cubic Cs₂AgAsI₆ (Fm3̄m, no. 225)
functional: DFT (r2SCAN)
magnetic moment: 0.00 μB/formula unit

orthorhombic Bi₂FeF₁₁ (Ibam, no. 72)
functional: r2SCAN+U
magnetic moment: 0.00 μB/formula unit

Mn2FePtNiPd7 (Cm)
functional: hybrid DFT (HSE06)
remark: another spin order may be lower
total magnetic moment: 15.40 μB/formula unit

SrZnSnSe4 (Fdd2)
functional: DFT (r2SCAN)
total spin moment: 0.00 μB/formula unit